{"compound": "cubic double perovskite Sr2AlNbO6", "method": "OFR2", "volume of the conventional unit cell [Å³]": 469.7, "number of formula units Z": 4, "volume per atom [Å³]": 11.74}
{"compound": "CaGeN2", "space_group": "P3m1, #156", "method": "HSE06 hybrid DFT", "volume of the conventional unit cell (4 atoms) [Å³]": 52.92, "volume per atom [Å³]": 13.23}
{"compound": "Nb5MoInSn", "space_group": "Pmm2, #25", "method": "r2SCAN meta-GGA", "cell volume (Z = 1) [Å³]": 146.2}
{"compound": "AlAgF6", "space_group": "R-3, #148", "method": "r2SCAN meta-GGA", "cell volume V (hexagonal axes, Z = 3) [Å³]": 281.4, "volume per atom [Å³]": 11.73}
{"compound": "Al8Te2Se3S3", "space_group": "P3m1, #156", "method": "PET-MAD-S 1.6+D3(BJ) (machine-learned potential)", "volume of the unit cell (16 atoms) [Å³]": 402.0}
{"compound": "Ba2ZnAsBi", "space_group": "P21/m, #11", "method": "DFT (PBEsol)", "conventional cell volume [Å³]": 346.9, "number of atoms in the cell": 10}
{"compound": "Co2NiSi6", "space_group": "P-3m1, #164", "method": "GFN1-xTB (tight binding)", "unit cell volume [Å³]": 125.9, "number of atoms in the cell": 9, "volume per atom [Å³]": 13.99}
{"compound": "MnPtS2", "space_group": "R-3m, #166", "method": "r2SCAN meta-GGA", "remark": "doubtful: it relaxed to a cell whose proportions differ from the given one's by over 8%", "unit cell volume (hexagonal axes, 12 atoms) [Å³]": 209.1, "volume per atom [Å³]": 17.42}
{"compound": "YbGa3", "space_group": "Pm-3m, #221", "method": "r2SCAN meta-GGA", "unit-cell volume (Z = 1) [Å³]": 73.52}
{"compound": "Ta5Mo4Co", "space_group": "P4/mmm, #123", "method": "DFT (PBEsol)", "volume of the unit cell [Å³]": 158.5, "number of atoms in the cell": 10}
{"compound": "GaAlAsSb", "space_group": "R3m, #160", "method": "PET-OMAD-S (machine-learned potential)", "unit cell volume (hexagonal axes) [Å³]": 311.2, "number of formula units Z": 3}
{"compound": "AlSb", "space_group": "P63/mmc, #194", "method": "TM", "cell volume V [Å³]": 90.39, "number of formula units Z": 2}
{"compound": "Ca2ScNbO6", "space_group": "P4/mmm, #123", "method": "DFT (PBEsol)", "unit cell volume [Å³]": 127.7, "number of atoms in the cell": 10}
{"compound": "Ba3CrN3", "space_group": "P63/m", "method": "SevenNet-0 (machine-learned potential)", "cell volume V [Å³]": 347.0, "number of atoms in the cell": 14}
{"compound": "Rb3KMg2Pb2", "space_group": "Pm, #6", "method": "r2SCAN meta-GGA", "conventional cell volume [Å³]": 345.5, "number of formula units Z": 1}
{"compound": "ZrTe3O8", "space_group": "Ia-3, #206", "method": "revPBE+D3", "cell volume (96 atoms) [Å³]": 1411, "volume per atom [Å³]": 14.70}